| Formula | Space group | Theory | Result |
|---|---|---|---|
| monoclinic PtCa3Sr | Cm | DFT-r2SCAN | Pt 5d electron count per atom (filled states) 9.5; mean energy of the filled platinum 5d states measured from the Fermi level -3.07 eV |
| monoclinic PdNiLa3 | P21/m | DFT-r2SCAN | Pd 4d electron count per atom (filled states) 9.2; mean energy of the filled palladium 4d states measured from the Fermi level -3.41 eV |
| trigonal Zn2Cu2Ba3P4 | P-3m1 | DFT-r2SCAN | P 3p electron count per atom (filled states) 4.7; mean energy of the filled phosphorus 3p states measured from the Fermi level -2.93 eV |
| monoclinic Zr2HfC3 | C2/m | DFT-r2SCAN | Hf 5d electron count per atom (filled states) 2.7; Zr 4d electron count per atom (filled states) 2.7; C 2p electron count per atom (filled states) 3.3; mean energy of the filled carbon 2p states measured from the Fermi level -2.65 eV |
| trigonal LaGeI | P-3m1 | r2SCAN+rVV10 | I 5p electron count per atom (filled states) 5.2; mean energy of the filled iodine 5p states measured from the Fermi level -3.95 eV |
| Na4Pu3HfS8 | R-3m | DFT-r2SCAN | Pu 6d electron count per atom (filled states) 2.0; Pu 5f electron count per atom (filled states) 5.4; mean energy of the filled plutonium 5f states measured from the Fermi level -1.00 eV; Hf 5d electron count per atom (filled states) 2.5; S 3p electron count per atom (filled states) 4.7; mean energy of the filled sulfur 3p states measured from the Fermi level -4.01 eV |
| hexagonal Fe6NbGe6 | P6/mmm | DFT-r2SCAN | Nb 4d electron count per atom (filled states) 4.5; mean energy of the filled niobium 4d states measured from the Fermi level -2.64 eV; Fe 3d electron count per atom (filled states) 6.8; mean energy of the filled iron 3d states measured from the Fermi level -3.19 eV; Ge 4s electron count per atom (filled states) 1.4; mean energy of the filled germanium 4s states measured from the Fermi level -9.64 eV |
| rhombohedral Zr5P2Te4 | R-3m | r2SCAN+rVV10 | Te 5p electron count per atom (filled states) 4.3; mean energy of the filled tellurium 5p states measured from the Fermi level -3.43 eV |